Simulation summary

According to r²SCAN, the Sc-Zr-Co compound ScZr3Co8 [R3m] has a log moment slope with log volume of 1.76 and a hydrostatic bulk modulus of 159 GPa. At the r²SCAN level, the La-Pd-Cu-Ga compound La2Pd4CuGa3 [P-4m2] shows a volume of 19.3 Å³/atom. At the r²SCAN level, a (10-10)-oriented surface of zirconium manganese selenide Zr6MnSe2 [P-62m] (top layer Zr, then Se, Zr and Zr2Mn) shows a moment within spheres of topmost atoms (Mn) of 2.49 μB. According to r²SCAN, the holmium molybdenum silicide Ho2Mo3Si4 [P2_1/c] has a states at the Fermi level per eV per atom of its element (Ho 5d) of 0.20, a states at the Fermi level per eV per atom of its element (Mo 4d) of 0.67 and a states at the Fermi level per eV per atom of its element (Si 3p) of 0.071. According to r²SCAN, the yttrium tungsten carbide Y5W2C7 [Cmmm] has an elastic constant (C44) of 125 GPa, an elastic constant (C55) of 49.1 GPa and an elastic constant (C66) of 71.7 GPa. At the r²SCAN level, cubic LuH2 shows a plasma energy of 5.3 eV, a root mean square Fermi speed of 0.78 ×10⁶ m/s, a coupling weighted logarithmic mean phonon energy of 25 meV, a coupling weighted root mean square phonon energy of 70 meV, a lambda times mean square phonon energy of 1600 meV² and a phonon energy below which half of lambda lies of 15 meV. At the PET-OMat-S (machine-learned potential) level, the nickel zinc mercury germanide Ni8ZnHg5Ge2 [Amm2] shows a formation energy of 0.12 eV/atom. According to r2SCAN+rVV10, the chromium protactinium telluride CrPaTe4 [C2/m] has an electron effective mass of 13.00 m_e. At the r2SCAN + spin-orbit coupling level, electrons in RuTe2 [Pa-3] (remark: The undoped crystal's own electrons and holes change the coefficient by 10 μV/K or more up to 10¹⁸ per cm³ at 300 K, up to 10¹⁹ at 600 K and up to 10¹⁹ at 900 K, and the second set's often at heavier doping and lower temperature too. Those values hang on the gap, and on giving electrons and holes the same relaxation time. r2SCAN usually makes a gap too narrow. HSE06 gives these bands a gap of 0.72 eV) shows a highest power factor over relaxation time (300 K) of 2.1 ×10¹⁰ W/(m K² s), a highest power factor over relaxation time (600 K) of 5.5 ×10¹⁰ W/(m K² s) and a highest power factor over relaxation time (900 K) of 9.1 ×10¹⁰ W/(m K² s). According to r²SCAN, Ta3BC2 [I4/mmm] has a states at the Fermi level of 0.30 per eV per atom. According to r²SCAN, the lanthanum cobalt silicide LaCo3Si2 [Imma] has a colour CIELAB (L*) of 75, a colour CIELAB (a*) of 2, a colour CIELAB (b*) of 5 and a colour CIELAB (C*) of 5. According to r2SCAN+U shifted to the HSE06 gap, VBaOF4 [Fdd2] has an onset of direct absorption at 1 per μm of 4.51 eV, a computed onset above band gap of 0.35 eV, an onset of direct absorption at 10 per μm of 6.72 eV, a direct absorption at 589 nm of 0.00 per μm and an efficiency of an ideal solar cell 0.5 μm thick by direct absorption of 0.0 %. At the HSE level, Ca3Sn2Si4O14 [C2/c] shows a computed band gap of 4.35 eV. According to r²SCAN, the Ti-In-Bi compound Ti4InBi [Cmmm] has a bulk modulus of 101 GPa. According to MACE-MPA-0+D3(BJ) (machine-learned potential), the calcium lanthanum yttrium oxide Ca3LaY3O9 [R3] has an elastic constant C44 of 24.05 GPa, a Poisson's ratio (Hill average) of 0.329, a longitudinal speed of sound in a polycrystal of 5.963 km/s, a transverse speed of sound in a polycrystal of 3.008 km/s and an elastic Debye temperature of 401.5 K. At the r²SCAN level, the lutetium nickel carbide LuNiC2 [Amm2] shows a formation energy of -0.41 eV/atom.